Simulation summary

(010) BaSr2Ga2Si2 surface in Immm, film thickness 12.1 Å / r2SCAN / average nearest-neighbor distance: 2.847 Å / film thickness (nucleus to nucleus): 10.02 Å / min. internuclear distance: 2.455 Å
(001) A15 chromium surface, film thickness 12.9 Å / r2SCAN / average nearest-neighbor distance: 2.303 Å / film thickness (nucleus to nucleus): 11.14 Å
Cu2HgTiSSe3 in Cm, under +4.5% shear between [001] and [010] / r2SCAN / average nearest-neighbor distance: 2.369 Å / d_min(S–first shell): 2.259 Å / largest S–ligand distance in the first coordination shell: 2.607 Å